DFT results

Compound & Symmetry & System & Method & MLIP-BTE average phonon linewidth normalized by frequency at 600 K [%] \\
\hline
BaSr2CrO5 & I4/mcm & temperature: 600 & Boltzmann equation in PET-OMat, on a structure that the potential relaxed and DFT didn't & 19.50 \\